Computed values

| crystal | space group | theory | result |
|---|---|---|---|
| beta-silicon carbide | - | DFT-r2SCAN | cell volume V 82.61 Å³; number of atoms in the cell 8 |
| Ag3I2ClBr6 | C2/m | DFT-PBEsol | cell volume V 696.8 Å³; number of atoms in the cell 24 |
| GeSi2C2Sn | I-4m2 | AM05 | cell volume V (12 atoms) 184.3 Å³; volume per atom 15.36 Å³ |
| SrGePN3 | Cmc21 | r2SCAN+rVV10 | cell volume V (24 atoms) 358.8 Å³; volume per atom 14.95 Å³ |
| CoSn-type NiIn | - | HSEsol | cell volume V 98.84 Å³; number of atoms in the cell 6; volume per atom 16.47 Å³ |
| TiTaCN | P3m1 | PET-OMat-S (machine-learned potential) | cell volume V (4 atoms) 43.18 Å³; volume per atom 10.79 Å³ |
| Sc3AuO6 | P-1 | r2SCAN+D3(BJ) | cell volume V 113.4 Å³; number of formula units Z 1 |
| PdPtGe | P63mc | r2SCAN+D3(BJ)-ATM | cell volume V (6 atoms) 94.99 Å³ |
| PtFe2 | P-3m1 | MACE-MPA-0 (machine-learned potential) | cell volume V (Z = 1) 41.22 Å³ |
| Sc3HfN4 | P63/mmc | DFT-r2SCAN | cell volume V (Z = 2) 182.7 Å³; volume per atom 11.42 Å³ |
| rubidium indium molybdate (RbInMo2O8) | P-3m1 | DFT-PBEsol | cell volume V 225.9 Å³; number of atoms in the cell 12 |
| Ru3Pt2Ni | P3m1 | SevenNet-l3i5 (machine-learned potential) | cell volume V 85.41 Å³; number of atoms in the cell 6 |
| chalcopyrite MgSiP2 | I-42d | DFT (LDA) | cell volume V 324.7 Å³; number of atoms in the cell 16 |
| SnSiO4 | Cc | DFT-PBE | cell volume V 962.0 Å³; number of formula units Z 8; volume per atom 20.04 Å³ |
| strontium magnesium tungstate (Sr2MgWO6) | I4/m | DFT-r2SCAN | cell volume V (Z = 2) 247.2 Å³; volume per atom 12.36 Å³ |
| As4Te3S3 | Cm | rev-vdW-DF2 | cell volume V (20 atoms) 500.8 Å³ |
| K2CuF8 | C2/m | DFT-r2SCAN | cell volume V (Z = 2) 338.1 Å³; volume per atom 15.37 Å³ |
| WZ indium phosphide | - | DFT-PBEsol | cell volume V (4 atoms) 101.6 Å³ |
| LaYSiN2O2 | P3m1 | LAK | cell volume V (7 atoms) 119.5 Å³ |
| Ta3Ge4Si2 | C222 | PET-MAD-S 1.6 (machine-learned potential) | cell volume V (Z = 2) 276.3 Å³ |
| FeB-type YNi | Pnma | DFT-PBE | cell volume V (8 atoms) 159.6 Å³ |
| Mn6Fe3Co2Ni | Cm | DFT-r2SCAN | cell volume V 486.9 Å³; number of formula units Z 4 |
| MgPt4NiPd3 | Fmm2 | MACE-MPA-0 (machine-learned potential) | cell volume V 541.8 Å³; number of formula units Z 4 |
| PbZnSeTe | P3m1 | RPBE | cell volume V 143.4 Å³; number of formula units Z 1; volume per atom 35.86 Å³ |